Calculated properties

According to DFT (r2SCAN), monoclinic BaMoN3 (barium molybdenum nitride) (space group C2/m, monoclinic) has a cell volume of 335.4 Å³ and a number of atoms in the cell of 20.

At the DFT (PBEsol) level, tetragonal BaPbSn2O6 (barium lead tin oxide) (space group P4/mmm, tetragonal) shows a cell volume (Z = 1) of 137.9 Å³.

According to GAM, rhombohedral Cs2Pb2O3 (cesium lead oxide) (space group R-3m, rhombohedral) has a cell volume (hexagonal axes, Z = 3) of 633.9 Å³.

According to PBE+D3(BJ), monoclinic Pt4S3Se4Te (space group Cm, monoclinic) has a cell volume of 489.1 Å³ and a number of formula units Z of 2.

At the PET-OMAD-S (machine-learned potential) level, monoclinic BePbSn2Te4 (beryllium lead tin telluride) (space group P2/m, monoclinic) shows a cell volume of 226.7 Å³ and a number of formula units Z of 1.

At the DFT (r2SCAN) level, tetragonal MnGaGe (manganese gallium germanide) (space group I4/mmm, tetragonal) shows a cell volume (Z = 4) of 189.2 Å³.

At the PET-OMAD-S (machine-learned potential) level, Mg2CdZnS4 (space group Pm) shows a cell volume of 177.5 Å³, a number of formula units Z of 1 and a volume per atom of 22.19 Å³.

At the BLYP level, tetragonal Ti4MoWP4 (titanium molybdenum tungsten phosphide) (space group P4/m, tetragonal) shows a cell volume of 150.3 Å³, a number of formula units Z of 1 and a volume per atom of 15.03 Å³.

According to TPSS, tetragonal BeGeN2 (space group I-42d, tetragonal) has a cell volume (16 atoms) of 151.8 Å³ and a volume per atom of 9.486 Å³.

At the DFT (PBE) level, half-Heusler MnPtSb shows a cell volume (Z = 4) of 241.7 Å³.

According to r2SCAN+U, cubic CeNpO4 (cerium neptunium oxide) (space group Fd-3m, cubic) has a cell volume (96 atoms) of 1282 Å³ and a volume per atom of 13.35 Å³.

At the optB88-vdW level, tetragonal germanium dioxide (space group I4_1/amd, tetragonal) shows a cell volume (12 atoms) of 131.6 Å³ and a volume per atom of 10.96 Å³.

According to DFT (PBEsol), TaNiSi (space group F-43m) has a cell volume (Z = 4) of 176.6 Å³.

According to DFT (r2SCAN), NaCl-type thorium monosulfide has a cell volume of 187.4 Å³, a number of formula units Z of 4 and a volume per atom of 23.43 Å³.

At the SevenNet-0 (machine-learned potential) level, rhombohedral WCu5 intermetallic (space group R32, rhombohedral) shows a cell volume (hexagonal axes, 18 atoms) of 229.7 Å³.

According to DFT (r2SCAN), zinc-blende SiGe has a cell volume of 171.7 Å³, a number of atoms in the cell of 8 and a volume per atom of 21.46 Å³.

According to r2SCAN+rVV10, N3S4O2F (space group P21/c) has a cell volume of 626.4 Å³, a number of atoms in the cell of 40 and a volume per atom of 15.66 Å³.

According to MACE-MPA-0+D3(BJ) (machine-learned potential), monoclinic TaAsP (space group C2/m, monoclinic) has a cell volume of 199.6 Å³ and a number of formula units Z of 4.

According to r2SCAN+SOC, ReNi2 (space group Cmcm) has a cell volume of 141.2 Å³ and a number of formula units Z of 4.

At the DFT (r2SCAN) level, Ca3MgHg4As4 (space group P1) shows a cell volume of 304.5 Å³, a number of formula units Z of 1 and a volume per atom of 25.37 Å³.

According to HSE06+D3, triclinic C4H20B4Cl2P2O6 (space group P-1, triclinic) has a cell volume (Z = 1) of 387.5 Å³ and a volume per atom of 10.20 Å³.

At the r2SCAN+rVV10 level, rhombohedral indium(I) sulfide (space group R-3m, rhombohedral) shows a cell volume (hexagonal axes) of 443.0 Å³ and a number of atoms in the cell of 18.

At the DFT (r2SCAN) level, rhombohedral RhPd3Pt3 intermetallic (space group R-3, rhombohedral) shows a cell volume (hexagonal axes, 42 atoms) of 629.2 Å³ and a volume per atom of 14.98 Å³.

At the DFT (PBEsol) level, tetragonal UPd2Si2 (uranium palladium silicide) (space group I4/mmm, tetragonal) shows a cell volume (10 atoms) of 163.9 Å³ and a volume per atom of 16.39 Å³.

According to MACE-MPA-0 (machine-learned potential), orthorhombic Mg3TaN3 (magnesium tantalum nitride) (space group Cmcm, orthorhombic) has a cell volume (28 atoms) of 366.5 Å³.

At the DFT (LDA) level, cubic rubidium calcium fluoride shows a cell volume of 82.20 Å³ and a number of formula units Z of 1.

According to EAM (force field), orthorhombic FeCoNi3 intermetallic (space group Imm2, orthorhombic) has a cell volume (10 atoms) of 110.8 Å³.

According to r2SCAN+rVV10, Au5SbS4 (space group Cc) has a cell volume of 3627 Å³ and a number of formula units Z of 16.

According to DFT (PBE), tetragonal titanium monoboride (space group P4/mmm, tetragonal) has a cell volume of 21.29 Å³ and a number of atoms in the cell of 2.

According to SevenNet-0 (machine-learned potential), AgBiO2 (space group R-3m) has a cell volume (hexagonal axes) of 227.9 Å³ and a number of atoms in the cell of 12.

At the SevenNet-0 (machine-learned potential) level, orthorhombic ZnCd7SeTe7 (space group Pmm2, orthorhombic) shows a cell volume of 554.8 Å³ and a number of formula units Z of 1.

According to DFT (r2SCAN), antiperovskite Mn3PdN (remark: not the ground state; doubtful) has a cell volume (5 atoms) of 63.99 Å³ and a volume per atom of 12.80 Å³.